Simulation summary

Calculations on Ti3N2 (Immm, No. 71) with r²SCAN yield a r²SCAN ΔE_ads(H) of -0.82 eV.
Calculations on NaAg2Tl (Pmma, No. 51) with r²SCAN yield a V/N of 23 Å^3/atom.
Calculations on chalcopyrite AgInS2 (I-42d) with r2SCAN+rVV10 yield a heat of formation of -0.6 eV/atom.
Calculations on InB3N4 (Cm, No. 8) ((001)-plane biaxial strain: +1%) with PBEsol on HSE06 bands+SOC yield a 300 K electron mobility averaged over x, y and z of 120.1 cm²/(V s), an average electron mobility μ_e parallel to the strain plane at 300 K of 93.12 cm²/(V s), a cross-plane electron mobility (normal to the strained plane, 300 K) of 174.1 cm²/(V s), a directionally averaged hole mobility at 300 K of 14.06 cm²/(V s), an average hole mobility in the strained plane at 300 K of 19.26 cm²/(V s) and a hole mobility perpendicular to the strained plane at 300 K of 3.655 cm²/(V s).